Calculations on a neutral Sn vacancy in ZnSn2 [Fm-3m] (24-atom cell) with DFT (r2SCAN) (remark: doubtful) yield an average DOS within approximately ±0.4 eV of the Fermi level of 0.405 states/eV per atom.
With r²SCAN+rVV10, we obtain for a neutral Ni vacancy (13-fold site) in Ni6In2N [P4/mmm] (supercell size: 36 atoms) an average DOS within approximately ±0.4 eV of the Fermi level of 0.716 states/eV per atom.
Calculations on a Cu atom occupying a Ta lattice site in tantalum disilicide (TaSi2) [P3_212] (1-in-9 replacement) with HISS yield an average DOS within approximately ±0.4 eV of the Fermi level of 0.216 states/eV per atom.
With hybrid DFT (HSE06), we obtain for Sc2HfZr2Co2 [P1] (uniaxially strained by +2% along [100]) (remark: doubtful: the average over energy may be far from the value at the Fermi level itself, and can even change the other way) an average DOS within approximately ±0.4 eV of the Fermi level of 0.825 states/eV per atom.
Calculations on TaCoSi [P-42m] with DFT (r2SCAN) yield an average DOS within approximately ±0.4 eV of the Fermi level of 0.339 states/eV per atom and an energy difference ΔE with respect to the F-43m ordered configuration of 365.7 meV/atom.
With hybrid DFT (HSE06), we obtain for Cr2VNb2N5 [P-1] (atomic ordering with P-1 symmetry) an average DOS within approximately ±0.4 eV of the Fermi level of 0.118 states/eV per atom, a spin polarization around the Fermi energy of -35.86 % and a largest local spin magnetic moment μ_spin of 2.588 Bohr magnetons.
With vdW-DF-cx, we obtain for LaYRh2In4 [C2/m] (2 + 2 superlattice) an average DOS within approximately ±0.4 eV of the Fermi level of 0.511 states/eV per atom.
Calculations on In3Ga3AsSb5 [Pmm2] with DFT (r2SCAN) yield an average DOS within approximately ±0.4 eV of the Fermi level of 0.376 states/eV per atom.
With DFT-PBEsol, we obtain for a neutral La-on-Ga antisite in La2Ir3Ga [R-3m] (supercell size: 24 atoms) an average DOS within approximately ±0.4 eV of the Fermi level of 0.591 states/eV per atom.
With DFT-PBEsol, we obtain for Ba3ZrRu2O9 [P6_3/mmc] an average DOS within approximately ±0.4 eV of the Fermi level of 0.474 states/eV per atom.
Calculations on BaSrCo4P8 [P4/mmm] (ε_biax = +1% in the (001) plane) with optB86b-vdW yield an average DOS within approximately ±0.4 eV of the Fermi level of 0.579 states/eV per atom and a mean biaxial stress (tension positive) of 2.011 GPa.
With hybrid DFT (HSE06), we obtain for a Pd atom occupying an Ag lattice site in Au2AgSn [P4/mmm] (1-in-8 replacement) an average DOS within approximately ±0.4 eV of the Fermi level of 0.262 states/eV per atom.
With DFT (r2SCAN), we obtain for VRu2Ga [P42/mmc] (remark: doubtful) an average DOS within approximately ±0.4 eV of the Fermi level of 0.377 states/eV per atom.
Calculations on niobium digermanide (NbGe2) [P3_212] with vdW-DF-cx yield an average DOS within approximately ±0.4 eV of the Fermi level of 0.358 states/eV per atom.
With DFT (LDA), we obtain for a Cu atom occupying a Ni lattice site in MnNi2Al4 [R-3m] (1-in-8 replacement) an average DOS within approximately ±0.4 eV of the Fermi level of 0.594 states/eV per atom, a spin polarization around the Fermi energy of -46.43 %, a total magnetization of the cell of 5.243 Bohr magnetons and a largest local spin magnetic moment μ_spin of 1.391 Bohr magnetons.
Calculations on Zr4Co4NiPd [Pmmn] (m/n superlattice, m = 2, n = 2) with BLYP yield an average DOS within approximately ±0.4 eV of the Fermi level of 1.039 states/eV per atom.